Calculated properties

r2SCAN+SOC gives the Ga$_2$Sn$_2$Bi(100) surface (space group P4/mbm) (film 4.3 angstroms in thickness) a near-Fermi-level density of states (DOS, window half-width ≈ 0.2 eV) of 0.494 states/eV per atom.
r²SCAN predicts that strontium stannate (SrSnO$_3$) (space group Imma) has a m$_e$* of 0.33 m_e.
diffusion Monte Carlo on cohesion (with LDA's fixed nodes, against r2SCAN+rVV10) gives Al$_2$SiTe (space group I-42d) a DMC correction to E$_{coh}$ of -0.12 eV atom⁻¹.
r²SCAN predicts that β-Li3PO4 (space group Pmn21) (at 300 K) has an a-axis κ$_{ph}$ within one 100 nm crystallite of 10 W m-1 K-1, a lattice contribution to the thermal conductivity along b within one grain of size 100 nm of 7.7 W m-1 K-1 and a c-axis lattice thermal conductivity of a single 100 nm grain of 13 W m-1 K-1.